r2SCAN run on BeGeN2 in Pna2_1 finished: elastic constant C44 = 138 GPa, elastic constant C55 = 133 GPa, elastic constant C66 = 161 GPa
r2SCAN run on BaY6Si3B6O24F2 in P3m1 finished: elastic constant C11 = 301 GPa, elastic constant C12 = 107 GPa, elastic constant C13 = 84.5 GPa, elastic constant C33 = 215 GPa, elastic constant C44 = 50.7 GPa, elastic constant C14 = -7.4 GPa
r2SCAN+rVV10 and r2SCAN run on YAgTeSe in P21 finished: elastic constant C46 = -0.2 GPa
r2SCAN run on Ba2SrGe2 in C2/c finished: elastic constant C46 = -1.3 GPa
r2SCAN run on Ti3SnO8 in P2 finished: elastic constant C44 = 88.8 GPa, elastic constant C55 = 124 GPa, elastic constant C66 = 83.0 GPa, elastic constant C15 = -3.0 GPa, elastic constant C25 = -9.7 GPa, elastic constant C35 = 0.7 GPa
r2SCAN run on LaAg(SO4)2 in P-1 finished: elastic constant C24 = -8.7 GPa, elastic constant C25 = 4.7 GPa, elastic constant C26 = 2.7 GPa, elastic constant C34 = -8.2 GPa, elastic constant C35 = 0.6 GPa, elastic constant C36 = -5.5 GPa
r2SCAN run on Sc3Ir2Zn in P4/mmm finished: elastic constant C11 = 234 GPa, elastic constant C12 = 88.6 GPa, elastic constant C13 = 93.1 GPa, elastic constant C33 = 177 GPa, elastic constant C44 = 84.9 GPa, elastic constant C66 = 76.0 GPa
r2SCAN+rVV10 run on La4SnSbO in Cmcm finished: elastic constant C11 = 113 GPa, elastic constant C12 = 39.6 GPa, elastic constant C13 = 24.5 GPa, elastic constant C22 = 114 GPa, elastic constant C23 = 38.6 GPa, elastic constant C33 = 121 GPa
r2SCAN+rVV10 and r2SCAN run on Mg2HgZn2Se5 in I-4m2 finished: elastic constant C11 = 90.7 GPa, elastic constant C12 = 31.3 GPa, elastic constant C13 = 49.9 GPa, elastic constant C33 = 75.0 GPa, elastic constant C44 = 26.8 GPa, elastic constant C66 = 11.2 GPa
r2SCAN run on La3Ni2Si2N3 in I4/mmm finished: elastic constant C11 = 216 GPa, elastic constant C12 = 96.9 GPa, elastic constant C13 = 99.3 GPa, elastic constant C33 = 292 GPa, elastic constant C44 = 75.1 GPa, elastic constant C66 = 71.6 GPa
r2SCAN run on Sr2Au4Al3Sn in P-4m2 finished: elastic constant C11 = 129 GPa, elastic constant C12 = 32.9 GPa, elastic constant C13 = 67.1 GPa, elastic constant C33 = 120 GPa, elastic constant C44 = 26.4 GPa, elastic constant C66 = 24.5 GPa
r2SCAN run on Y3HfAl8 in R3m finished: elastic constant C11 = 195 GPa, elastic constant C12 = 41.9 GPa, elastic constant C13 = 47.0 GPa, elastic constant C33 = 187 GPa, elastic constant C44 = 82.4 GPa, elastic constant C14 = 6.9 GPa
r2SCAN run on Pd2PtAu in P4/mmm finished: elastic constant C11 = 284 GPa, elastic constant C12 = 130 GPa, elastic constant C13 = 170 GPa, elastic constant C33 = 232 GPa, elastic constant C44 = 71.3 GPa, elastic constant C66 = 33.8 GPa
r2SCAN+rVV10 run on C12H24N2O6S2V in P1 finished: elastic constant C45 = 0.3 GPa, elastic constant C46 = 1.8 GPa, elastic constant C56 = 1.3 GPa
r2SCAN+rVV10 run on TiAsTe4 in C2/m finished: elastic constant C44 = 31.2 GPa, elastic constant C55 = 21.4 GPa, elastic constant C66 = 9.4 GPa, elastic constant C15 = -11.1 GPa, elastic constant C25 = 4.6 GPa, elastic constant C35 = -18.4 GPa
r2SCAN run on BaMg in Pm-3m finished: elastic constant C11 = 23.7 GPa, elastic constant C12 = 13.1 GPa, elastic constant C44 = 17.8 GPa